Simulation summary

HfCu4Ag (F-43m), (210) surface
functional: r2SCAN meta-GGA
surface energy per unit area: 2.00 J/m2

Pt<sub>2</sub>AuZn<sub>7</sub> (P3m1, no. 156), (11-20) facet, 8.5 Å film
functional: HSE06 hybrid DFT
remark: doubtful: it includes the strain energy of another functional's geometry
surface energy per unit area: 0.88 J/m2